{"compound": "SrZnO2 (strontium zinc oxide)", "space_group": "No. 62", "system": "substitutional Cl impurity at the O site, 4c lattice site at (0.26, 0.25, 0.46) in reduced coordinates", "method": "HSE06", "(0/+) defect level above the top of the valence band [eV]": 3.80, "(0/+) defect level below the bottom of the conduction band [eV]": 0.03}
{"compound": "pseudowollastonite-type barium germanate", "space_group": "No. 15", "system": "Ge self-interstitial", "method": "r2SCAN with HSE06 band edges", "remark": "further charges may be stable", "(2+/4+) defect level above the top of the valence band [eV]": 1.34, "(2+/4+) defect level below the bottom of the conduction band [eV]": 4.07, "(+/2+) defect level above the top of the valence band [eV]": 3.89, "(+/2+) defect level below the bottom of the conduction band [eV]": 1.53, "(0/+) defect level above the top of the valence band [eV]": 3.95, "(0/+) defect level below the bottom of the conduction band [eV]": 1.47}
{"compound": "SrSi7N10", "space_group": "No. 7", "system": "N self-interstitial", "method": "r2SCAN with HSE06 band edges", "(+/2+) defect level above the top of the valence band [eV]": 1.19, "(+/2+) defect level below the bottom of the conduction band [eV]": 4.13, "(0/+) defect level above the top of the valence band [eV]": 1.60, "(0/+) defect level below the bottom of the conduction band [eV]": 3.73, "(−/0) defect level above the top of the valence band [eV]": 2.85, "(−/0) defect level below the bottom of the conduction band [eV]": 2.47}
{"compound": "CuAu-I ordered In0.5Ga0.5As", "space_group": "No. 115", "system": "substitutional C impurity at the As site complexed with a substitutional C impurity at the As site, atomically ordered alloy", "method": "r²SCAN", "(2−/2+) defect level above the top of the valence band [eV]": 0.23}
{"compound": "defect chalcopyrite CdAl2Te4", "space_group": "No. 82", "system": "interstitial H atom", "method": "HSE06", "(−/+) defect level above the top of the valence band [eV]": 1.29, "(−/+) defect level below the bottom of the conduction band [eV]": 1.28}
{"compound": "lanthanum bismuth telluride LaBi3Te6", "space_group": "No. 11", "system": "substitutional F impurity at the Te site, Wyckoff 2e, x = 0.97, y = 0.25, z = 0.11", "method": "r2SCAN+rVV10 with HSE06 band edges", "(−/+) defect level above the top of the valence band [eV]": 0.81, "(−/+) defect level below the bottom of the conduction band [eV]": 0.32}
{"compound": "monoclinic HfO2", "space_group": "P21/c", "system": "La on Hf's site next to W on Hf's site", "method": "PBE0", "(+/2+) defect level above the top of the valence band [eV]": 0.78, "(0/+) defect level above the top of the valence band [eV]": 3.47, "(−/0) defect level above the top of the valence band [eV]": 4.11, "(2−/−) defect level above the top of the valence band [eV]": 5.43}
{"compound": "C9H21P", "space_group": "No. 2", "system": "substitutional N impurity at the C site, on the 2i (0.22, 0.33, 0.44) site", "method": "r2SCAN+rVV10 with HSE06 band edges", "(0/+) defect level above the top of the valence band [eV]": 2.26, "(0/+) defect level below the bottom of the conduction band [eV]": 3.36, "(−/0) defect level above the top of the valence band [eV]": 2.99, "(−/0) defect level below the bottom of the conduction band [eV]": 2.63}
{"compound": "non-crystalline La2O3", "system": "substitutional Pt impurity at the La site, arithmetic mean over sites", "method": "HSE06", "remark": "this method failed its lab check; a learned potential made the glass", "(3−/2−) defect level above the top of the valence band [eV]": 2.29, "(3−/2−) defect level below the bottom of the conduction band [eV]": 2.46, "(−/+) defect level above the top of the valence band [eV]": 1.65, "(−/+) defect level below the bottom of the conduction band [eV]": 3.09, "(3−/−) defect level above the top of the valence band [eV]": 2.70, "(3−/−) defect level below the bottom of the conduction band [eV]": 2.05}
{"compound": "lithium barium rhenium nitride LiBa2ReN4", "space_group": "No. 11", "system": "vacant Re site", "method": "r2SCAN with HSE06 band edges", "(+/2+) defect level above the top of the valence band [eV]": 1.33, "(+/2+) defect level below the bottom of the conduction band [eV]": 1.49, "(0/+) defect level below the bottom of the conduction band [eV]": 0.05}
{"compound": "alpha-gallium nitride", "system": "substitutional As impurity at the N site", "method": "HSE06", "(0/+) defect level above the top of the valence band [eV]": 0.40, "(0/+) defect level below the bottom of the conduction band [eV]": 2.79, "measured": "GaN (P63mc): defect level above the valence band 0.6 eV (for As, donor-like state, approximate value)"}
{"compound": "Ga4AlSb5", "space_group": "R3m", "system": "Mg on Al's site", "method": "r2SCAN+rVV10 with HSE06 band edges", "(−/0) defect level above the top of the valence band [eV]": 0.02, "(−/0) defect level below the bottom of the conduction band [eV]": 0.94}
{"compound": "α-aluminum oxide", "system": "interstitial H atom", "method": "r2SCAN with HSE06 band edges", "(−/+) defect level above the top of the valence band [eV]": 5.51, "(−/+) defect level below the bottom of the conduction band [eV]": 2.59}
{"compound": "rhombohedral lanthanum gallate", "system": "vacant La site", "method": "HSE06", "(3−/+) defect level above the top of the valence band [eV]": 1.12, "(3−/+) defect level below the bottom of the conduction band [eV]": 4.35}
{"compound": "BaZrO3 (barium zirconate)", "space_group": "No. 167", "system": "substitutional Cl impurity at the O site", "method": "HSE06", "remark": "further charges may be stable", "(0/+) defect level above the top of the valence band [eV]": 4.70, "(0/+) defect level below the bottom of the conduction band [eV]": 0.00}
{"compound": "zinc-blende ZnTe", "system": "interstitial Cr atom", "method": "DD-RSH-CAM", "(+/2+) defect level above the top of the valence band [eV]": 0.47, "(+/2+) defect level below the bottom of the conduction band [eV]": 2.34}